Simulation summary

r2SCAN gives Ga4 N6 Sc1 Y1 in C2/m a unit-cell volume (Z = 2) of 257.9 Å³.

MACE-MPA-0 (machine-learned potential) gives Co5 Ir1 Ti2 in Amm2 a unit cell volume of 196.6 Å³ and a number of atoms in the cell of 16.

r²SCAN+rVV10 predicts that Ag2 C12 Se3 Sr2 in P1 has a unit cell volume of 283.9 Å³ and a number of atoms in the cell of 19.

HSE06 predicts that Hf2 Pd1 W1 in P4/mmm has a unit cell volume (Z = 1) of 73.07 Å³.

HISS predicts that VMn2 in I4/mmm has a unit-cell volume (Z = 2) of 67.43 Å³.

GFN1-xTB (tight binding) predicts that 2H-WSe2 has a conventional cell volume of 113.1 Å³ and a number of formula units Z of 2.

HSE06+D3(BJ) gives H2 O4 S1 in C2/c a cell volume of 307.2 Å³ and a number of atoms in the cell of 28.

vdW-DF2 predicts that cotunnite-type SrH2 has a conventional cell volume of 186.0 Å³ and a number of formula units Z of 4.

r2SCAN predicts that Au1 Mn3 N1 in Pm-3m (remark: not the ground state) has a volume of the unit cell (Z = 1) of 64.94 Å³.

PET-MAD-S 1.6 (machine-learned potential) gives Pb2SnTiO6 in Pmm2 a cell volume (10 atoms) of 132.4 Å³ and a volume per atom of 13.24 Å³.

PBEsol predicts that Hf1 Si4 Ta2 Zr1 in Pm has a unit cell volume of 127.5 Å³ and a number of atoms in the cell of 8.

PBEsol predicts that Ge1 Se5 Sn4 in I4 has a unit cell volume (20 atoms) of 511.3 Å³.